First-principles data

We ran DFT (r2SCAN) on tetragonal La4Zn (space group I4/mmm) and found that its λ_dip (reflectance) is 620 nm and its reflectance at the dip is 61 %. We ran DFT (r2SCAN) on tetragonal Mg4Au (space group I4/m) and found that its λ_dip (reflectance) is 650 nm and its reflectance at the dip is 81 %. When tetragonal ScHf3Cu2 (space group P4mm) is calculated with DFT (r2SCAN), the λ_dip (reflectance) is 610 nm and the reflectance at the dip is 52 %. When tetragonal ordered LaPd2In0.5Al1.5 (space group P-4m2) is calculated with DFT (r2SCAN), the λ_dip (reflectance) is 410 nm and the reflectance at the dip is 30 %.